{"compound": "Ti2Ga", "space_group": "P63/mmc", "method": "vdW-DF2", "unit-cell volume [Å³]": 102.0, "number of atoms in the cell": 6, "volume per atom [Å³]": 17.00}
{"compound": "hexagonal TaAg3Al2", "space_group": "P63/mmc", "method": "r2SCAN meta-GGA", "unit-cell volume [Å³]": 202.0, "number of formula units Z": 2, "volume per atom [Å³]": 16.83}
{"compound": "monoclinic MnVO4", "space_group": "P21/m", "method": "DFT (PBE)", "unit cell volume (Z = 2) [Å³]": 148.1}
{"compound": "tetragonal Ag2CuSn2", "space_group": "I4/mmm", "method": "HISS", "conventional cell volume (10 atoms) [Å³]": 203.1}
{"compound": "monoclinic CaSi4O9", "space_group": "C2/m", "method": "r2SCAN meta-GGA", "unit cell volume (Z = 4) [Å³]": 729.1}
{"compound": "orthorhombic KNbB2O6", "space_group": "Pmn21", "method": "r2SCAN+rVV10", "unit cell volume (Z = 2) [Å³]": 265.0, "volume per atom [Å³]": 13.25}
{"compound": "ScGa2AlO6", "space_group": "R3", "method": "SevenNet-l3i5 (machine-learned potential)", "unit-cell volume (hexagonal axes) [Å³]": 304.1, "number of atoms in the cell": 30}
{"compound": "orthorhombic In2GaAl2Sb5", "space_group": "Imm2", "method": "DFT-LDA", "unit cell volume [Å³]": 608.3, "number of atoms in the cell": 20}